Calculated properties

We ran GFN1-xTB (tight binding) on B1 silicon carbide and found that its total energy per atom referenced to the zinc-blende (B3) structure is 842.2 meV atom⁻¹.